Crystal; Symmetry; Theory; Remark; Mixing enthalpy with respect to Cm Mo3S5Te and Cm Re3S5Te [meV/atom]
monoclinic MoRe2S5Te; Cm, #8; revTPSS; doubtful: it includes the strain energy of another functional's geometry; 9.122